Q: What does TM give for Al2Sc2Zr (I4/mmm)?
A: The volume of the conventional unit cell is 202.3 Å³ and the number of formula units Z is 2.

Task: estimate the SevenNet-l3i5 (machine-learned potential) result for Au2P3 (C2/m).
Answer: volume of the unit cell (20 atoms) 392.7 Å³

Q: What does PBE give for Ba3CdF8 (Pm-3m)?
A: The volume of the unit cell (12 atoms) is 221.8 Å³ and the volume per atom is 18.49 Å³.

Q: What does r2SCAN+U+rVV10 give for TlMnIBr2 (P21/m)?
A: The unit cell volume (10 atoms) is 335.1 Å³.